First-principles data

According to r2SCAN meta-GGA, Sm3MnAlS7 [No. 173] has a total moment (4f moments not included) of 0.00 μB per formula unit. According to HSE06 hybrid DFT, Mg2Y3Al [P-3m1] has an electronic DOS in a window of about ±0.2 eV centered on the Fermi energy of 0.693 states/eV per atom, a GH of 35.72 GPa, a polycrystalline Young's modulus (Hill) of 87.10 GPa, an elastic constant C11 of 116.0 GPa, an elastic constant C12 of 27.80 GPa and an elastic constant C13 of 12.74 GPa. At the r2SCAN meta-GGA level, SrPd5Bi2 [Immm] shows a ΔEf of -0.39 eV/atom. According to SevenNet-0 (machine-learned potential), Hf2Zr2FeCoNi2 [No. 38] (superlattice, 1/1 stacking) has a volume of 16.3 Å^3/atom.